Calculated properties

Calculations on Mg6Ag3Cd in P2_1/m with r2SCAN yield a cell volume of 384.8 Å³ and a number of formula units Z of 2. With rVV10, we obtain for Sr3Cu2Sc2O5S2 in I4/mmm a cell volume of 441.0 Å³ and a number of atoms in the cell of 28. With r2SCAN+rVV10, we obtain for antimonselite (Sb2Se3) a cell volume (20 atoms) of 558.2 Å³. With PBEsol, we obtain for SnSiSe3 in R-3 a cell volume (hexagonal axes, 30 atoms) of 727.7 Å³. With PBEsol, we obtain for TaW2 in I4/mmm a cell volume (6 atoms) of 97.50 Å³. Calculations on URu2Si2 in I4/mmm with revTPSS yield a cell volume (10 atoms) of 160.2 Å³. Calculations on Pd8Sn3Pb in Pm with PET-OMat-S (machine-learned potential) yield a cell volume of 211.5 Å³ and a number of atoms in the cell of 12. With r2SCAN+U, we obtain for K4CuTeO6 in P-1 a cell volume of 360.7 Å³, a number of formula units Z of 2 and a volume per atom of 15.03 Å³. Calculations on BaLaAlTiO6 in F-43m with r2SCAN yield a cell volume (Z = 4) of 472.4 Å³ and a volume per atom of 11.81 Å³. With PBEsol, we obtain for CdAgSb in F-43m a cell volume of 281.2 Å³, a number of formula units Z of 4 and a volume per atom of 23.43 Å³. Calculations on Y3AgGa2 in P4/mmm with r2SCAN yield a cell volume (6 atoms) of 138.8 Å³. Calculations on RhGe2 in Fm-3m with SCAN yield a cell volume (12 atoms) of 200.2 Å³. With PET-MAD-S 1.6 (machine-learned potential), we obtain for Ru2HgSi in P4/mmm a cell volume of 58.30 Å³ and a number of atoms in the cell of 4. With r2SCAN+U, we obtain for rutile-type FeF2 a cell volume of 73.50 Å³ and a number of formula units Z of 2. Calculations on Ra2BaWO6 in R-3 with r2SCAN yield a cell volume (hexagonal axes, Z = 3) of 526.5 Å³. With r2SCAN, we obtain for Bi2TiAlO6 in P4/mmm a cell volume (10 atoms) of 115.1 Å³. With r2SCAN, we obtain for Ag13Ga5 in Pm a cell volume of 303.1 Å³ and a number of atoms in the cell of 18. Calculations on Ta2VRh3Ni6 in C2/m with PET-OMat-S (machine-learned potential) yield a cell volume of 308.3 Å³ and a number of formula units Z of 2. Calculations on Ta3Fe in Pm-3n with EAM (force field) yield a cell volume (8 atoms) of 132.7 Å³ and a volume per atom of 16.58 Å³. Calculations on ZnNiPdO4 in P4_122 with r2SCAN+U yield a cell volume (28 atoms) of 301.0 Å³. With r2SCAN+rVV10, we obtain for Rb4Cd3Cl10 in I4/mmm a cell volume of 980.9 Å³ and a number of formula units Z of 2. With r2SCAN+D3(BJ)-ATM, we obtain for ordered Si1.5Ge0.5N2O in P1 a cell volume (10 atoms) of 115.9 Å³. With PET-OMat-S (machine-learned potential), we obtain for infinite-layer SrCuO2 in P4/mmm a cell volume of 54.25 Å³ and a number of formula units Z of 1. With GAM, we obtain for Sn2Ge3C in Cm a cell volume of 286.7 Å³ and a number of atoms in the cell of 12. Calculations on PtPdAu2 in P2/m with PBEsol yield a cell volume (Z = 3) of 189.6 Å³. Calculations on Al4AsP3 in P-43m with PET-OMAD-S (machine-learned potential) yield a cell volume of 168.3 Å³ and a number of formula units Z of 1. With r2SCAN, we obtain for Hf2Zr2TiC4N in C2/m a cell volume of 242.6 Å³ and a number of atoms in the cell of 20. Calculations on Au12Zn3Cu in Im-3m with SG4 yield a cell volume (Z = 2) of 513.3 Å³. With PBEsol, we obtain for NaLiMgS2 in P3m1 a cell volume of 96.21 Å³ and a number of atoms in the cell of 5. Calculations on Tl2AgCuSe4 in I-4 with r2SCAN+rVV10 yield a cell volume (Z = 2) of 430.7 Å³. Calculations on Ag2CdSiSe2S2 in C2 with HSE06 yield a cell volume of 385.8 Å³, a number of atoms in the cell of 16 and a volume per atom of 24.11 Å³. Calculations on Sc4CoRu3C8 in I-42m with HSE06 yield a cell volume (Z = 2) of 355.3 Å³.